Computed values

crystal & space group & method & result \\
\hline
Zn2CdMg2S5 & I-4m2 & r2SCAN meta-GGA & unit cell volume 437.6 Å³; number of formula units Z 2 \\
CaSrO2 & R-3m & r2SCAN meta-GGA & cell volume V (hexagonal axes) 185.0 Å³; number of formula units Z 3 \\
Ba5Si3 & I4/mcm & DFT (PBE) & conventional cell volume 1209 Å³; number of formula units Z 4 \\
orthorhombic PbCsBr3 & - & r²SCANh & unit cell volume 811.0 Å³; number of atoms in the cell 20 \\
Cs2SnO12H6 & P-3 & r²SCAN+rVV10 & unit cell volume 245.9 Å³; number of formula units Z 1 \\
Ge3C & P-4m2 & PET-OMAD-S (machine-learned potential) & cell volume V 133.8 Å³; number of atoms in the cell 8 \\
Zn2OS & I-42d & vdW-DF2 & cell volume (16 atoms) 273.1 Å³; volume per atom 17.07 Å³ \\
Al7Mo & P2/m & EAM (force field) & unit cell volume 133.7 Å³; number of formula units Z 1; volume per atom 16.72 Å³ \\
NpCs2Br6 & Fm-3m & PET-OMat-S (machine-learned potential) & unit cell volume (Z = 4) 1497 Å³ \\
KRbCs2Cl2F2 & P2/m & DFT (PBEsol) & unit-cell volume 252.9 Å³; number of formula units Z 1; volume per atom 31.61 Å³ \\
AuSn3 & Pm-3m & PET-MAD-S 1.6 (machine-learned potential) & volume of the conventional unit cell 95.69 Å³; number of formula units Z 1 \\
KNbO2(SeO4)·H2O & P2_1/c & HSE06 hybrid DFT & unit-cell volume 659.0 Å³; number of formula units Z 4; volume per atom 13.73 Å³ \\